First-principles data

At the r2SCAN level, EuZr4(PO4)6 [R-3] shows a shortest P–O bond length of 1.52 angstrom, a shortest Zr–O bond length of 2.03 angstrom and a shortest Eu–O bond length of 2.60 angstrom.
At the SevenNet-0 (machine-learned potential) level, ordered ScAl0.5In0.5 [Fm-3m] shows a volume of 21.1 Å³/atom.
According to HSE06, Ga2Se5 [I4/m] has an optical dielectric constant of 9.40, a refractive index of 3.07, a birefringence Δn of 0.608, an optical reflectivity at photon energies below Eg of 0.258 and an electronic polarizability αe of 30.0 Å³ per formula unit.
According to r2SCAN, La4RhPt [P21/m] has a width of the hyperbolic region of 0.00 eV and an average interband ε₂ between 800 and 2500 nm of 44.
According to r2SCAN+rVV10, Zn3BeTe4 [P3m1] has a computed bandgap of 2.09 eV.
At the r2SCAN level, FeGa6Sn2 [Amm2] shows a theoretical density of 7.00 g/cc, a decomposition energy ΔEd (compound minus competing phases) of 130 meV/atom, an atomisation energy per atom of 3.05 eV/atom and an electronic density of states at the Fermi level N(EF) of 0.37 per eV per atom.
At the r2SCAN level, Y2ZrIn3 [P4/mmm] shows an average on-site plus induced spin moment μs per Y of 0.45 Bohr magnetons.
At the r2SCAN+U level, cubic double perovskite Sr2MnWO6 [Fm-3m] shows an E(VB) − E(VB−1) in the spin channel of the valence-band maximum of 0.01 eV.
According to r2SCAN+U, LiCoP2O7 [P21] has a me*[100] of 2.2 m0.
According to vdW-DF2, a (11-20) slab of Ru2Rh2Co3 [R3m] (5.2 Å thick film) has a net magnetization of 0.89 μB/atom.
According to r2SCAN, Sc5MgPt4 [P4/mmm] has a Fermi-level density of states g(EF) in the presence of SOC of 0.50 per eV per atom and a cohesive energy Ec including the spin-orbit interaction of 5.28 eV/atom.
At the r2SCAN+rVV10 with HSE06 band edges level, AlF3(10-11) [R-3c] deposited on Ga2O3(0001) [R-3c] shows a valence-band edge of AlF3 above that of Ga2O3 of -2.50 eV and a conduction-band edge of AlF3 above that of Ga2O3 of 3.61 eV.
At the r2SCAN level, Mg3Au2Zn2 [Cmmm] shows an Au 5d orbital occupancy per atom of 9.8, an EF-referenced center of mass of the occupied Au 5d partial DOS of -5.05 eV, a Zn 3d orbital occupancy per atom of 10 and an EF-referenced center of mass of the occupied Zn 3d partial DOS of -7.87 eV.
At the r2SCAN level, Hf4InAlC2 [P-3m1] shows a ħω_p (intraband, unscreened) of 4.16 eV, a smallest principal Drude plasma energy ħω_p of 1.92 eV, a lowest-energy plasmon of 15.88 eV, a solar absorptance at zero transmittance of 49 %, a luminous transmittance of a 10 nm thick film of 30 % and a width of the hyperbolic region of 0.00 eV.
At the r2SCAN level, YSc2In [I-4m2] shows an electric field gradient Vzz at Y of 1.07 ×10²¹ V/m², a ηQ(Y) of 0.00, an electric field gradient Vzz at In of 5.92 ×10²¹ V/m², a ηQ(In) of 0.00, an In quadrupolar coupling magnitude of 110 MHz and a frequency of the uppermost In NQR line of 18.4 MHz.
According to r2SCAN with spin–orbit coupling, HoP5 (holmium pentaphosphide) [P21/m] (remark: The undoped crystal's own electrons and holes change the coefficient by 10 μV/K or more up to 10¹⁹ per cm³ at 600 K and up to 10²⁰ at 900 K, and the second set's often at heavier doping and lower temperature too. Those values, of which some even have their sign reversed, hang on the gap, and on giving electrons and holes the same relaxation time. r2SCAN usually makes a gap too narrow. In the DFT code and without spin-orbit coupling, HSE06 gives these bands a gap of 0.67 eV) has an intrinsic S at room temperature (DOS scattering model) of -190 μV K⁻¹, an intrinsic S at T = 600 K (DOS scattering model) of -200 μV K⁻¹ and an intrinsic S at T = 900 K (DOS scattering model) of -192 μV K⁻¹.
At the r2SCAN+U level, MnRhVO6 [P-31c] shows a shortest V–O bond length of 1.88 angstrom, a shortest Mn–O bond length of 1.90 angstrom and a shortest Rh–O bond length of 2.00 angstrom.
At the r2SCAN level, the Li_Zn–V_Zn complex in wurtzite zinc monoxide [P63mc] shows an E(−2/−3) - E_VBM of 1.11 eV.
At the evGW0@r2SCAN level, MgCdC2N4 [R-3m] (in the unit cell of MgZnC2N4) shows a computed bandgap of 5.30 eV.
According to r2SCAN, ZrV5Mo6 [Immm] has an imaginary dielectric function ε2 (interband only) at 0.5 eV of 104, an imaginary dielectric function ε2 (interband only) at 0.75 eV of 55, an imaginary dielectric function ε2 (interband only) at 1 eV of 33, an imaginary dielectric function ε2 (interband only) at 1.25 eV of 28, an imaginary dielectric function ε2 (interband only) at 1.5 eV of 28 and an imaginary dielectric function ε2 (interband only) at 2 eV of 28.
According to r2SCAN, V6WSi [Pm-3] has a Fermi-level density of states g(EF) in the presence of SOC of 0.59 per eV per atom and a cohesive energy Ec including the spin-orbit interaction of 5.23 eV/atom.
At the HSE06 level, the point defect Cl_O in T-yttrium orthotantalate [I41/a] (remark: further charges may be stable) shows an E(+1/0) - E_VBM of 4.73 eV, an E_CBM - E(+1/0) of 1.33 eV, an E(0/−1) - E_VBM of 4.75 eV and an E_CBM - E(0/−1) of 1.31 eV.
At the r2SCAN+rVV10 level, Ge3Sb2O9 [P63/m] shows a me* (∥ ab) of 2.0 m0 and an electron effective mass along c of 0.68 m0.
At the PBEsol level, Mg2Cd3S4Se [Imm2] shows a polycrystalline transverse sound velocity of 2.058 km s⁻¹ and an elastic Debye temperature θD of 237.7 K.
According to r2SCAN+rVV10, C18H14N2O3S [P-1] has an electron effective mass of 6.80 m0.
According to perturbation theory (r2SCAN), SrGe2As2 [P42mc] (temperature: 300, bands: hse06, carriers: holes, doping: 19) has an ε∞ (AMSET input) of 12.1.
At the r2SCAN level, Ti migration by the interstitial mechanism in ZnS (zinc-blende, charge +2, unpaired electrons: 2) (remark: this method missed its lab check) shows a 3D migration barrier of 1.21 eV.
According to HSE06, Na3MnTi2Se6 [P-1] has a computed direct band gap of 1.25 eV.
At the r2SCAN with HSE06 band edges level, K on Ba's site in BaGeTeO6 [P312] shows a spectral width of the emission at room temperature (e⁻ capture, initial q = 0) of 0.72 eV.
According to r2SCAN+rVV10, TlAuUS3 [Cmcm] has a computed direct band gap of 0.74 eV and a computed E_gap with SO coupling of 0.59 eV.
At the HSE06 level, a (1 0 0) slab of spinel zinc thiochromite (terminated by a half layer of Zn over 2 S, from the bulk band edges) shows a conduction band minimum below the vacuum level of 4.89 eV.
At the HSE06 with spin–orbit coupling level, BeZnGe2As4 [I-42m] shows a 300 K intrinsic carrier concentration of 2.6e+15 per cm³, a 600 K intrinsic carrier concentration of 3.4e+17 per cm³ and a 900 K intrinsic carrier concentration of 2.5e+18 per cm³.